First-principles data

crystal; space group; system; theory; remark; result
Y5Se2S5; C2/m; -; r²SCAN; -; "real part ε1 of the complex permittivity for 633 nm light 4.7; imaginary permittivity ε″ at 633 nm 1.0"
C54-TiSi2(111)//Si(001) interface, Al on Si site; -; 0.56×10¹⁴ per cm²; r²SCAN; "an idealized interface; this method failed its lab check"; electron Schottky barrier height shift, doped minus undoped 0.02 eV
Y3Mg3IrCuAl; P-6; -; PBEsol + SOC; -; "ρ (I ∥ a) at 300 K 97 μΩ-cm; ρc(300 K) 42 μΩ-cm"
copper indium tin selenide CuInSnSe4; I-4; -; r2SCAN+rVV10 shifted to the HSE06 gap; -; "ordinary refractive index at 589 nm 3.31; RI at 589 nm (along c) 3.52"
Cu-Ag compound Cu7Ag; Fmmm; -; r²SCAN; -; "single-crystal elastic constant C44 77.1 GPa; single-crystal elastic constant C55 22.7 GPa; single-crystal elastic constant C66 74.2 GPa"
Ti-Co-Cu compound Ti7CoCu8; Pmm2; +3% uniaxial strain along [001]; r2SCAN-L; -; DOS within ~0.4 eV of EF 0.661 states/eV per atom
zinc gallium sulfide ZnGa2S4; P-42m; gallium-on-zinc antisite; DD-RSH-CAM; further charges may be stable; "(-/+) CTL above the VBM 3.66 eV; (-/+) CTL below the CBM 0.10 eV"
ZrIr3 on AlGaN2(0001); -; -; r2SCAN with HSE06 band edges; this method failed its lab check; "ΦBn 2.33 eV; ΦBp 1.86 eV"
Rb3TiBr6; P21/c; -; r2SCAN+U+rVV10; -; theoretical min. direct gap 1.84 eV
Ca2In3Sn4; C2/m; -; r²SCAN; -; "shortest In–Sn bond length 3.13 angstrom; smallest tin–tin separation d_min 3.15 angstrom; shortest Ca–In bond length 3.30 angstrom"
SrBiS2F; P4/nmm; hydrogen interstitial defect, in the growth that favours it most; r2SCAN+rVV10 with HSE06 band edges; By its imaginary polar vibration the perfect crystal would distort at 0 K, and these numbers are for the undistorted form; "defect formation energy of the +1 charge state for EF at the valence band edge -0.26 eV; defect formation energy of the 0 charge state for EF at the valence band edge 0.96 eV"
trigonal BaSi2; P-3m1; -; r²SCAN; -; "imaginary dielectric function ε2 (interband only) at 0.5 eV 10; imaginary dielectric function ε2 (interband only) at 0.75 eV 10; imaginary dielectric function ε2 (interband only) at 1 eV 10; imaginary dielectric function ε2 (interband only) at 1.25 eV 8.4; imaginary dielectric function ε2 (interband only) at 1.5 eV 8.9; imaginary dielectric function ε2 (interband only) at 2 eV 12"
Al23.3Hf18.3O32.1N26.3 glass; -; -; r2SCAN+rVV10; "a learned potential made the glass; this method failed its lab check; its conductivities tend to be low"; kAF (T = 600 K) 1.06 W/(m K)
lead zirconium bromide PbZrBr6; C2/m; -; r2SCAN+rVV10 shifted to the HSE06 gap; -; "refractive index extrapolated to infinite wavelength 2.17; optical dielectric constant 4.69; RI at 589 nm 2.30; optical birefringence (λ → ∞) 0.171; 589 nm birefringence 0.245; Vd 11"
Li-Y-Zn-Al compound LiY4ZnAl2; R-3m; -; r²SCAN; -; "σ_abs/V for a small spherical nanoparticle in water at λ = 400–700 nm 15 μm²/μm³; σ_abs/V for a small spherical nanoparticle in water at λ = 700–1350 nm 5.5 μm²/μm³"
nickel silicide NiSi; Pmmn; -; r²SCAN; -; lowest zone-centre optic mode frequency (negative when imaginary) 185.6 1/cm
Hf-Ru-Rh-In compound HfRuRhIn; F-43m; -; TM; -; DOS within ~0.4 eV of EF 0.190 states/eV per atom
YZr5P6; C2/m; -; r²SCAN; -; "single-crystal elastic constant C44 112 GPa; single-crystal elastic constant C55 111 GPa; single-crystal elastic constant C66 80.9 GPa; single-crystal elastic constant C15 -41.4 GPa; single-crystal elastic constant C25 41.4 GPa; single-crystal elastic constant C35 0.5 GPa"
Tl2GeS3; P-1; -; r2SCAN+rVV10; -; "B/G 2.51; compressional wave velocity 2.38 km s⁻¹; shear-wave speed cs 1.21 km s⁻¹; mean sound velocity vm 1.36 km s⁻¹; θD 136 K; κph,min 0.30 W/(m K)"
Ba6Ni7F26; Immm; -; r2SCAN+U; -; magnetic moment per atom 0.05 Bohr magnetons per atom
tin sulfide Sn4S5; I4/m; -; r2SCAN+rVV10; -; "zz component of the Sn electric-field-gradient tensor in its principal axis system 3.18 ×10²¹ V/m²; (Vxx − Vyy)/Vzz at the Sn site 0.62"
Mg-Ir-Sn compound Mg2Ir3Sn; P-3m1; -; r²SCAN; metallic, and in good metals electrons carry most of the heat; "B/G 1.84; compressional wave velocity 4.88 km s⁻¹; shear-wave speed cs 2.74 km s⁻¹; mean sound velocity vm 3.05 km s⁻¹; θD 365 K; κph,min 0.93 W/(m K)"
sodium yttrium ruthenium hydride NaYRuH6; F-43m; -; PBEsol; -; "lowest zone-centre optic mode frequency (negative when imaginary) 174.4 1/cm; relative permittivity εr (electronic contribution, averaged over directions) 5.539; orientationally averaged refractive index in the long-wavelength limit 2.353; extraordinary minus ordinary refractive index 0.000"
lanthanum gallium fluoride LaGaF6; Fm-3m; n-type carriers; HSE06 + SOC; -; "maximum power factor divided by relaxation time at 300 K 3.5 ×10¹⁰ W/(m K² s); maximum power factor divided by relaxation time at 600 K 9.7 ×10¹⁰ W/(m K² s); maximum power factor divided by relaxation time at 900 K 17 ×10¹⁰ W/(m K² s)"